Simulation summary

Calculations on an O self-interstitial in Mg2GeO4 (Imma, orthorhombic) with r²SCAN with HSE06 band edges yield a zero-phonon line energy E_ZPL for capture of a hole by the defect with charge -2 of 3.18 eV, a structural relaxation energy after a defect of charge -2 captures a hole of 1.51 eV and an emission peak energy for radiative hole capture in charge state -2 of 1.66 eV.
With r²SCAN+rVV10, we obtain for Pt3CTe (P-1, triclinic) a heat of formation of -0.03 eV atom⁻¹.
Calculations on Ti5CrSn2O (Cm, monoclinic) with DFT-PBEsol yield a volume per atom of 15.1 Å3/atom.
Calculations on CuMg7O8 (P4/mmm, tetragonal) with r²SCAN+U (remark: the magnetic order is undecided) yield a magnetization M of 0.00 Bohr magnetons per atom.
Calculations on NaAgUSe3 (Cmcm) with r²SCAN+rVV10 shifted to the HSE06 gap yield an a-axis refractive index at 589 nm of 2.81, a b-axis refractive index at 589 nm of 2.51 and a refractive index at 589 nm for light polarized along c of 2.97.
With r²SCAN+U, we obtain for RbFeCr2O8 (Pnma) an electric field gradient (EFG) Vzz at rubidium nuclei of -1.68 ×10²¹ V/m², a quadrupole asymmetry parameter for rubidium of 0.97, an unsigned quadrupole coupling constant (QCC) of Rb of 5.41 MHz, a highest Rb NQR frequency of 3.10 MHz, an electric field gradient (EFG) Vzz at iron nuclei of 0.78 ×10²¹ V/m² and a quadrupole asymmetry parameter for iron of 0.24.
With DFT-r2SCAN, we obtain for Y2Co2Ga (Immm) a first-neighbor distance r(Co–Co) of 2.38 Å, a Co–Ga nearest-neighbor distance of 2.51 Å and an Y–Co nearest-neighbor distance of 2.98 Å.
With DFT (LDA), we obtain for Pb2STe (Pmn21, orthorhombic) a volume per atom of 29.6 Å3/atom.
With DFT-HSE06, we obtain for NaSmMgCl6 (P-31c, trigonal) (remark: 4f levels left out) a calculated minimum direct band gap of 6.24 eV.
Calculations on the (10-2) surface of BaSrSn2Se4 (P2) with r²SCAN+rVV10 yield a surface energy per unit area of 0.32 J/m².
With DFT-r2SCAN, we obtain for CuMg(SeO3)2 (C2/m, monoclinic) (for T = 600 K) a median speed of the phonons responsible for heat conduction along the hardest heat-flow direction of 1.4 km s⁻¹ and a median τ of heat-carrying phonons along the direction of lowest κ of 6.3 ps.
Calculations on Bi2MgO6 (P42/mnm, tetragonal) with DFT-r2SCAN yield an average linear thermal expansion coefficient at 300 K of 5.8 ppm/K, a mean coefficient of linear thermal expansion from 300 to 1000 K of 7.5 ppm/K, a coefficient of thermal expansion at 300 K in the full quasiharmonic approximation of 5.9 ppm/K, an average Gruneisen parameter at 300 K of 0.92, a thermal pressure slope αV·KT at 300 K of 2.3 MPa/K and a ZPE-induced relative change in equilibrium volume of 0.77 % of volume.
With DFT-r2SCAN, we obtain for Ba2Ag2In (P4/mbm) a Re(ε) at 633 nm of -6.1 and an imaginary part of the dielectric constant at a wavelength of 633 nm of 11.
With DFT-r2SCAN, we obtain for La3Rh2AgIn3 (P-62m, hexagonal) an electronic density of states at the Fermi level N(EF) of 0.67 per eV per atom.
Calculations on BaLaAgS3 (Cmcm, orthorhombic) with r²SCAN+rVV10 and r²SCAN yield an average longitudinal optical (LO) phonon energy of 30 meV.
With r²SCAN+rVV10, we obtain for a NbRu(101)/Sr2TiO4(001) stack (remark: this method failed a lab check: work of separation) a work of separation of 1.71 J/m².
Calculations on MgLa2 (Cmcm, orthorhombic) with DFT-HSE06 yield a density of states within about 0.2 eV of the Fermi energy of 1.006 states/eV per atom.
Calculations on Mn2CrTi3(PO4)6 (R3, rhombohedral) with r²SCAN+U yield a depth of the opposite-spin VBM below the overall VBM of 2.00 eV and a width of the fully spin-polarized energy window above the CBM of 0.18 eV.
Calculations on Fe7Co (Im-3m) with DFT-r2SCAN yield an interband ε2 at 0.5 eV of 22, an interband ε2 at 0.75 eV of 22, an interband ε2 at 1 eV of 18, an interband ε2 at 1.25 eV of 22, an interband ε2 at 1.5 eV of 21 and an interband ε2 at 2 eV of 18.
With DFT-r2SCAN, we obtain for the (20-23) surface of WMoC2 (P-6m2) a surface energy per unit area of 3.75 J/m².
With DFT-r2SCAN, we obtain for Cd3SiAs2S2 (P-4m2, tetragonal) a volumetric mass density of 4.87 g/cc, an energy above the convex hull of competing phases of 62 meV atom⁻¹ and a cohesive energy per atom of 2.89 eV atom⁻¹.
Calculations on HfReSn2S8 (C2/m, monoclinic) with DFT-r2SCAN yield a volume per atom of 23.0 Å3/atom.
With r²SCAN with HSE06 band edges, we obtain for N substituting for O in ferroelectric LiTaO3 an E_ZPL (electron capture, initial charge 0) of 3.27 eV, a Franck-Condon shift dFC for capture of an electron by a center of charge 0 of 1.35 eV, a mean energy of the phonons coupled to electron capture by a center of charge 0 of 61 meV, a lower bound on the Huang–Rhys factor S for electron capture in charge state 0 of 22.2, a classical barrier for nonradiative electron capture in the 0 charge state of 0.69 eV and an Eem (radiative e⁻ capture, initial charge 0) of 1.92 eV.
Calculations on InGa2Al2P5 (I-4m2, tetragonal) (same cell size and shape as InGa2Al2As5) with DFT-HSE06 yield a calculated direct band gap of 1.846 eV.